{"compound": "monoclinic calcium pyroantimonate", "space_group": "C2/m, #12", "method": "DFT-r2SCAN", "mean Sb-site bond distance (CN = 4) [Å]": 1.895}